Simulation summary

SnHgCu₂S₄ (space group I4̄2m); MACE-MPA-0 (machine-learned potential); conventional cell volume (16 atoms): 351.4 Å³
Ag₃Nb (space group Pm3̄m); MACE-MPA-0 (machine-learned potential); unit cell volume (Z = 1): 74.02 Å³
NiMgTb (space group Cmcm); DFT-PBEsol; unit cell volume (Z = 4): 247.8 Å³
SnCu₄SiO₈ (space group I4̄); DFT-PBEsol; volume of the conventional unit cell: 338.5 Å³; number of formula units Z: 2
Ti₂₄Li₁₁N₃₆ (space group Cmmm); DFT-r2SCAN; unit cell volume (Z = 2): 1336 Å³
AlGaP2O8 (space group C2); DFT-PBEsol; conventional cell volume (24 atoms): 352.4 Å³; volume per atom: 14.68 Å³
LaYSc2O6 (space group P42mc); DFT-r2SCAN; conventional cell volume: 514.4 Å³; number of atoms in the cell: 40
Cd3F2Br2Cl2 (space group Fmmm); DFT-PBEsol; unit cell volume (36 atoms): 1010 Å³
TaWC₂ (space group Imm2); SevenNet-0 (machine-learned potential); volume of the conventional unit cell (8 atoms): 88.76 Å³
Cd4S3Se (space group Pm); DFT-r2SCAN; cell volume V: 210.4 Å³; number of atoms in the cell: 8
Al₃ScN₄ (space group Pm3̄m); PW91; volume of the unit cell (8 atoms): 75.01 Å³
GeNb3S6 (space group R-3c); r2SCAN+rVV10; conventional cell volume (hexagonal axes, Z = 6): 1170 Å³
CrMoW (space group P3m1); PET-OMat-S (machine-learned potential); volume of the unit cell: 87.34 Å³; number of formula units Z: 2; volume per atom: 14.56 Å³
Zn6Se5Te (space group P3m1); DFT-r2SCAN; cell volume (Z = 1): 284.4 Å³
LaFeCN (space group P4/nmm); MACE-MPA-0 (machine-learned potential); conventional cell volume: 96.57 Å³; number of atoms in the cell: 8; volume per atom: 12.07 Å³
HgCd2SSe2 (space group Cm); DFT-PBEsol; volume of the unit cell (Z = 2): 326.2 Å³
TaRb₂Br₆Cl (space group Fd3̄m); DFT-r2SCAN; unit-cell volume: 2940 Å³; number of atoms in the cell: 80
4Hc-tantalum diselenide (space group P6₃mc); r2SCAN+rVV10; unit-cell volume: 267.6 Å³; number of atoms in the cell: 12
Mo₂TiS₃Se₃ (space group Cm); HSE06+D3; unit-cell volume: 347.0 Å³; number of formula units Z: 2
cassiterite (stannic oxide); DFT-PBE; conventional cell volume (Z = 2): 75.71 Å³
Al₂Cu₃La (space group P6/mmm); vdW-DF-cx; volume of the conventional unit cell: 100.0 Å³; number of formula units Z: 1; volume per atom: 16.67 Å³
orthorhombic silver sulphate; SCAN; volume of the conventional unit cell (56 atoms): 758.8 Å³; volume per atom: 13.55 Å³
HfRuCoZn (space group F-43m); HSEsol; unit-cell volume: 223.0 Å³; number of formula units Z: 4
MnNaP (space group R3̄m); DFT-r2SCAN; conventional cell volume (hexagonal axes, 18 atoms): 356.6 Å³
Ag₄KTe₃ (space group P4/mmm); DFT-r2SCAN; conventional cell volume (8 atoms): 221.8 Å³
RuNiFe₂ (space group Fm3̄m); DFT-r2SCAN; unit cell volume: 196.5 Å³; number of formula units Z: 4
NaMgP (space group Cmc21); MACE-MPA-0 (machine-learned potential); volume of the unit cell: 298.6 Å³; number of atoms in the cell: 12
SnIn₂CdAs₄ (space group I4̄2m); PBEsol+D3(BJ); unit cell volume: 434.2 Å³; number of atoms in the cell: 16
cubic perovskite lanthanum titanium trioxide; DFT-r2SCAN; unit cell volume: 60.96 Å³; number of formula units Z: 1
Ni2P (space group P-62m); rev-vdW-DF2; volume of the unit cell (Z = 3): 99.72 Å³; volume per atom: 11.08 Å³
Ac₂Te₃S₂ (space group C2); DFT-r2SCAN; unit cell volume: 499.9 Å³; number of formula units Z: 2; volume per atom: 35.71 Å³
SnPtY (space group P6̄2m); PET-OMat-S (machine-learned potential); volume of the unit cell: 198.1 Å³; number of formula units Z: 3